Q: What does DFT-r2SCAN give for Sn3InY12 (P4/mmm)?
A: The unit cell volume is 453.7 Å³ and the number of atoms in the cell is 16.

Q: What does rev-vdW-DF2 give for Cu2SSe (P4mm) (remark: doubtful)?
A: The unit cell volume is 71.46 Å³, the number of formula units Z is 1 and the volume per atom is 17.86 Å³.

Q: What does DFT-r2SCAN give for Y3ScO6 (Pm)?
A: The unit cell volume is 393.3 Å³ and the number of formula units Z is 3.

Task: estimate the DFT-HSE06 result for Mn2KP2 (I4/mmm).
Answer: unit cell volume (Z = 2) 215.2 Å³

Task: estimate the DFT (LDA) result for Cu9LaMg2 (P6_3/mmc).
Answer: unit cell volume (24 atoms) 335.8 Å³

Task: estimate the DFT-PBEsol result for GaAlSc2P4 (P3m1).
Answer: unit cell volume 550.0 Å³, number of formula units Z 3 and volume per atom 22.92 Å³

Q: What does r²SCAN+rVV10 give for In2AgTe3I (Cm)?
A: The unit cell volume is 496.9 Å³, the number of formula units Z is 2 and the volume per atom is 35.49 Å³.

Task: estimate the HSE06+D3 result for Bi2GeI2 (R-3m).
Answer: unit cell volume (hexagonal axes, 15 atoms) 515.4 Å³

Task: estimate the DFT-HSE06 result for WSbO4 (Pnc2).
Answer: unit cell volume (Z = 2) 184.9 Å³

Task: estimate the AM05 result for hexagonal terbium indate (P6_3cm).
Answer: unit cell volume 420.9 Å³ and number of formula units Z 6

Q: What does DFT-r2SCAN give for Al3InN4 (P-43m)?
A: The unit cell volume (8 atoms) is 92.55 Å³ and the volume per atom is 11.57 Å³.

Task: estimate the SevenNet-0 (machine-learned potential) result for TlKI2 (R-3m).
Answer: unit cell volume (hexagonal axes, Z = 3) 555.8 Å³

Task: estimate the DFT-r2SCAN result for AcLaO2Te (P4/mmm).
Answer: unit cell volume (20 atoms) 471.6 Å³

Task: estimate the DFT (LDA) result for Pd2PbGe (Pmn21).
Answer: unit cell volume (8 atoms) 142.4 Å³

Q: What does DFT-r2SCAN give for BiIn2YSeS3 (Pm)?
A: The unit cell volume is 224.0 Å³, the number of atoms in the cell is 8 and the volume per atom is 28.00 Å³.

Task: estimate the DFT-r2SCAN result for Ba2Pt5B4 (C2/m).
Answer: unit cell volume (22 atoms) 356.4 Å³

Q: What does DFT-r2SCAN give for Al2Mn6ScGe4 (P6/mmm)?
A: The unit cell volume is 193.3 Å³ and the number of atoms in the cell is 13.

Q: What does DFT-r2SCAN give for ScCaS2 (R-3m)?
A: The unit cell volume (hexagonal axes) is 239.4 Å³, the number of formula units Z is 3 and the volume per atom is 19.95 Å³.

Task: estimate the PET-OMat-S (machine-learned potential) result for HgCd3STe3 (P3m1).
Answer: unit cell volume (8 atoms) 270.5 Å³

Q: What does r²SCAN+rVV10 give for GaCsS2-mC16?
A: The unit cell volume (Z = 4) is 482.2 Å³ and the volume per atom is 30.14 Å³.

Q: What does rev-vdW-DF2 give for rock salt dysprosium monoarsenide?
A: The unit cell volume (Z = 4) is 192.6 Å³.

Task: estimate the DFT-r2SCAN result for AlInAu3 (P2_1/m).
Answer: unit cell volume 190.2 Å³ and number of formula units Z 2

Q: What does PET-OMAD-S (machine-learned potential) give for Sb2AsPO10 (C2)?
A: The unit cell volume (Z = 2) is 368.0 Å³.

Task: estimate the BEEF-vdW result for Mo3WO12 (P1).
Answer: unit cell volume 226.8 Å³, number of formula units Z 1 and volume per atom 14.18 Å³

Q: What does DFT-PBE give for Fe6CoNi (P4/mmm)?
A: The unit cell volume is 92.61 Å³, the number of atoms in the cell is 8 and the volume per atom is 11.58 Å³.

Task: estimate the MACE-MPA-0 (machine-learned potential) result for NiAs-type chromium monoantimonide.
Answer: unit cell volume (4 atoms) 84.92 Å³

Q: What does DFT-r2SCAN give for chromium(III) tantalate (P2/c)?
A: The unit cell volume (Z = 2) is 127.9 Å³ and the volume per atom is 10.66 Å³.

Task: estimate the r²SCAN+rVV10 result for Ta2Se5 (R-3m).
Answer: unit cell volume (hexagonal axes, 21 atoms) 468.9 Å³

Task: estimate the SevenNet-0 (machine-learned potential) result for ilmenite-type lithium metaniobate (R-3).
Answer: unit cell volume (hexagonal axes, Z = 6) 350.6 Å³

Q: What does SevenNet-0 (machine-learned potential) give for RbCs5F6 (P-3m1)?
A: The unit cell volume is 332.6 Å³, the number of atoms in the cell is 12 and the volume per atom is 27.71 Å³.

Q: What does r²SCAN+U+rVV10 give for V3LiCl8 (R-3m)?
A: The unit cell volume (hexagonal axes) is 769.7 Å³ and the number of atoms in the cell is 36.

Q: What does LAK give for AlIrRuTa (Pmmm)?
A: The unit cell volume is 60.82 Å³ and the number of atoms in the cell is 4.